DFT results

| Formula | Space group | Theory | Result |
|---|---|---|---|
| NbIrAl<sub>2</sub> | P4/mmm | GGA-PBEsol | unit cell volume (4 atoms) 59.47 Å³; volume per atom 14.87 Å³ |
| SnSi5C6 | C2 | GGA-PBEsol | unit cell volume 267.2 Å³; number of atoms in the cell 24 |